Simulation summary

compound; symmetry; case; functional; remark; result; measured
FePt₂; I4₁/amd; (001) surface plane, 5.7 Å film; HISS; -; calculated bandgap 0.00 eV; -
Ba₄CoTa₁₀O₃₀; Imm2; -; DFT-HSE06; -; calculated E_g (with SOC) 3.88 eV; -
half-Heusler LiAlGe; -; Al antisite on the Ge site (Al_Ge), in the growth that favours it most; r²SCAN with HSE06 band edges; -; formation energy (E_F = E_g/2) 0.75 eV; -
HfSiSe₄; I4₁/amd; -; r²SCAN+D3(BJ); -; "min. optical phonon freq. at Γ (imag. as negative) -41.81 cm^-1; mean high-frequency relative permittivity 9.638; zero-frequency electronic refractive index (directional average) 3.105"; -
C₅H₃N₂S₂; P2₁; -; r²SCAN+rVV10; -; "elastic stiffness C11 24.9 GPa; elastic stiffness C12 3.0 GPa; elastic stiffness C13 5.2 GPa; elastic stiffness C22 43.3 GPa; elastic stiffness C23 9.5 GPa; elastic stiffness C33 33.1 GPa"; -
AgAl6; I4/mmm; -; EAM (force field); -; "c44 31.49 GPa; ν_VRH 0.355; longitudinal acoustic velocity (polycrystalline average) 5.621 km s⁻¹; transverse elastic wave velocity in the polycrystal 2.663 km s⁻¹; Debye temperature derived from elastic moduli 349.5 K"; -
SnF₃ (110) on a tetragonal GeO₂ (110) substrate; -; -; r²SCAN+rVV10 with HSE06 band edges; -; "valence band offset E_v(film) − E_v(substrate) 2.20 eV; conduction band offset E_c(film) − E_c(substrate) 2.43 eV"; -
Ba₄N₂FCl; R3̄m; -; DFT (LDA); -; formation energy -2.09 eV atom⁻¹; -
Lu2Ta2O7; Fd-3m; (111) surface, ending in 3 O over O; DFT-r2SCAN; -; electron work function 3.43 eV; -
LaFeSi₂; Cmcm; (100) surface plane, 10.3 Å film; optB88-vdW; doubtful: it includes the strain energy of another functional's geometry; E_surf 1.84 J m⁻²; -
Ce(SH)₂Br; P2₁/m; -; DFT-HSE06; -; calculated bandgap 3.57 eV; -
FeIn₂SnO₆; P1; -; r²SCAN+U; -; calculated bandgap 0.29 eV; -
barium oxide (BaO); -; Schottky defect pair, rock-salt; DFT-r2SCAN; not checked against measurements; formation energy for well-separated, fully charged defects 2.98 eV; -
BaSrTe₂; P4/mmm; at 300 K; r²SCAN+rVV10; -; "κ_L 6.4 W m-1 K-1; lattice thermal conductivity κ_pure of isotopically pure material 6.6 W m-1 K-1; phonon thermal conductivity for a grain size of 100 nm 4.4 W m-1 K-1; lattice heat diffusivity 6.4 mm²/s; isochoric heat capacity per unit volume 1.01 MJ/(m³ K); mode-heat-capacity-weighted average anharmonic linewidth as a percentage of frequency 1.1"; -
LiHo₃Ge₂O₈F₂; C2/c; S-for-F substitution (S_F), in the growth that favours it most; r²SCAN with HSE06 band edges; further charges may be stable; formation energy (E_F = E_g/2) 2.12 eV; -
La3NiPt; C2/m; -; DFT-r2SCAN; -; local magnetic moment on Ni 0.03 μB; -
Ba₃Sc₄O₉; R3̄m; Mg-for-Sc substitution (Mg_Sc), site 6c at 0 0 0.28; r²SCAN with HSE06 band edges; -; luminescence band width at 300 K for capture of an electron by the defect with charge 0 0.72 eV; -
Pt7InSi2; I4/mmm; -; DFT-r2SCAN; -; "average atomic basin volume of platinum from Bader analysis 18.5 Å^3; average atomic basin volume of indium from Bader analysis 13.1 Å^3; average atomic basin volume of silicon from Bader analysis 7.2 Å^3"; -
D019 WIr3; P63/mmc; -; DFT-r2SCAN; -; D(E) averaged from about 0.4 eV below to about 0.4 eV above E_F 0.537 states/eV per atom; -
CaYPt₄Si₄; P4mm; (001) surface plane, top layer Si, then 2 Pt, Si and Y; DFT-r2SCAN; -; electron work function 4.60 eV; -
tetragonal Ni₁₂P₅; -; -; DFT-r2SCAN; -; density ρ 7.79 g/cc; density 7.64 g/cm³ (X-ray)
Na₂YInBr₆; R3; -; r²SCAN+rVV10; -; calculated bandgap 3.47 eV; -
NaInBr₄; P2₁2₁2₁; -; r²SCAN+rVV10 and r²SCAN; -; "elastic stiffness C11 28.0 GPa; elastic stiffness C12 10.5 GPa; elastic stiffness C13 9.5 GPa; elastic stiffness C22 22.7 GPa; elastic stiffness C23 9.4 GPa; elastic stiffness C33 19.3 GPa"; -
scheelite-type potassium periodate; -; O vacancy defect (Vac_O); r²SCAN with HSE06 band edges; further charges may be stable; "unpaired-spin count for q = +1 1; unpaired-spin count for q = 0 0.00"; -